## BaGdAgS₃ (space group Cmcm)
r²SCAN+rVV10 results
average electron effective mass: 0.81 m_e

## SrMg₂Te₃ (space group P3̄m1)
PET-OMat-S (machine-learned potential) results
mean atomic volume: 30 Å3/atom

## YRu₄Sn₆ (space group I4̄2m), neutral Y vacancy defect, μ_Y at the Y-rich limit
r2SCAN results
E_f (unrelaxed): 4.54 eV
ΔM_tot: 0.0 Bohr magnetons

## R-3m KPrS2(10-14) on R3m BaTiO3(11-20)
r²SCAN+rVV10 with HSE06 band edges results
remark: 4f levels left out
valence band lineup (KPrS₂ measured from BaTiO₃): 1.92 eV
conduction band lineup (KPrS₂ measured from BaTiO₃): 1.33 eV

## TaWGeSi₃ (space group P4mm)
BEEF-vdW results
mean atomic volume: 15 Å3/atom

## ZrRuTe (space group F4̄3m)
r2SCAN results
remark: signs depend on the cell's orientation
electronic EO coefficient r41^el: 0.78 pm/V

## film of tetragonal TiAl₃ (001) on cubic HfPdSn (110)
r²SCAN+rVV10 results
shortest nearest-neighbor distance across the interface: 2.55 angstrom
interfacial dipole: 0.16 eV

## BaSi₆ON₈ (space group Imm2)
r2SCAN results
rms vibrational amplitude of barium along a single axis at T = 0 K: 0.042 angstrom
rms vibrational amplitude of silicon along a single axis at T = 0 K: 0.038 angstrom
rms vibrational amplitude of oxygen along a single axis at T = 0 K: 0.056 angstrom
rms vibrational amplitude of nitrogen along a single axis at T = 0 K: 0.051 angstrom

## LaSnO₂Br (space group I4mm)
SevenNet-l3i5+D3(BJ) (machine-learned potential) results
mean atomic volume: 21 Å3/atom

## CdS0.5625Se0.4375/Zn0.1875Mg0.8125Se on InP(001)
HSE06+SOC results
conduction band lineup (Zn₀.₁₈₇₅Mg₀.₈₁₂₅Se measured from CdS₀.₅₆₂₅Se₀.₄₃₇₅): 1.111 eV
valence band lineup (CdS₀.₅₆₂₅Se₀.₄₃₇₅ measured from Zn₀.₁₈₇₅Mg₀.₈₁₂₅Se): 0.412 eV
calculated E_g(CdS₀.₅₆₂₅Se₀.₄₃₇₅): 1.697 eV
calculated E_g(Zn₀.₁₈₇₅Mg₀.₈₁₂₅Se): 3.220 eV

## Ag₂HgSnSe₃S (space group Cm)
r²SCAN+SOC results
remark: The undoped crystal's own electrons and holes change the coefficient by 10 μV/K or more up to 10¹⁸ per cm³ at 300 K, up to 10¹⁹ at 600 K and up to 10²⁰ at 900 K, and the second set's often at heavier doping and lower temperature too. Those values, of which some even have their sign reversed, hang on the gap, and on giving electrons and holes the same relaxation time. r2SCAN usually makes a gap too narrow. HSE06 gives these bands a gap of 0.57 eV
intrinsic Seebeck coefficient along the direction of highest electrical conductivity at 300 K: -173 uV/K
intrinsic Seebeck coefficient along the direction of highest electrical conductivity at 600 K: -98 uV/K
intrinsic Seebeck coefficient along the direction of highest electrical conductivity at 900 K: -74 uV/K
undoped Seebeck coefficient along the second-best conducting direction at 300 K: -177 uV/K
undoped Seebeck coefficient along the second-best conducting direction at 600 K: -84 uV/K
undoped Seebeck coefficient along the second-best conducting direction at 900 K: -56 uV/K

## LaAg₂Al₄Si (space group P4/nmm)
r2SCAN results
plasma energy ħω_p: 4.10 eV
root-mean-square Fermi velocity: 7.16 ×10⁵ m/s
bulk resistivity × electron mean free path: 23.2 ×10⁻¹⁶ Ω m²
lowest plasma frequency ω_p: 2.67 eV
max. plasma freq.: 4.65 eV
electrical resistivity times electron mean free path (ρ·λ) for transport along the best axis: 19.0 ×10⁻¹⁶ Ω m²

## Ta5NbRh2 (space group P-4m2)
r2SCAN results
real dielectric function ε_1(633 nm): -2.3
optical dielectric constant (imaginary part, 633 nm): 40

## SrMnAgP (space group P4/nmm)
r2SCAN results
E_f: -0.7 eV per atom

## CuCr₂O₄H (space group P6̄m2)
r²SCAN+U results
distance to the convex hull: 8 meV atom⁻¹
mass per unit volume: 4.97 g cm⁻³

## Ta₂Mn₃Ge (space group P6₃/mmc)
r2SCAN results
maximum magnetic moment on an individual atom: 2.18 Bohr magnetons
spontaneous magnetization: 0.00 T
abs((N_↑ − N_↓)/(N_↑ + N_↓)) at E_F: 0.00 %
magnetic energy difference ΔE = E_other − E_FM (lowest-energy other order): -38 meV per magnetic atom

## Rb₄AgI₅ (space group I4)
r²SCAN+rVV10 results
distance to the convex hull: 59 meV atom⁻¹
cohesive energy E_c: 2.75 eV per atom
mass per unit volume: 4.08 g cm⁻³
formation energy per atom including spin-orbit coupling: -1.361 eV per atom

## RbSrCdBr5 (space group C2/c)
r²SCAN+rVV10 results
average electron effective mass: 0.45 m_e

## Zr2In5 (space group P4/mbm)
r2SCAN results
Zr 4d partial density of states at the Fermi level per eV per Zr atom: 1.09
In 5s partial density of states at the Fermi level per eV per In atom: 0.015
In 5p partial density of states at the Fermi level per eV per In atom: 0.26

## yttrium orthoaluminate (space group Pnma), at 300 kelvin
r2SCAN results
κ_L,a: 9.8 W m-1 K-1
lattice thermal conductivity κ_l in the b direction: 12 W m-1 K-1
phonon thermal conductivity parallel to c: 12 W m-1 K-1
experiment: thermal conductivity = 11 W/(m K) (orthorhombic, single crystal, 300 K, undoped)

## FeRhCu (space group I4mm)
r2SCAN results
magnetic moment per atom: 1.3 μB per atom

## film of cubic LaCd (100) on cubic SrO (100)
r²SCAN+rVV10 results
shortest nearest-neighbor distance across the interface: 2.13 angstrom
interfacial dipole: 2.16 eV

## YbPtIn₄ (space group Cmcm)
r2SCAN results
lightness (L*): 84
CIELAB a*: -1
CIE b*: 1
chroma C*: 1

## Rb₄GaCl₅ (space group I4)
r²SCAN+rVV10 results
energy separation between the two highest valence bands: 1.48 eV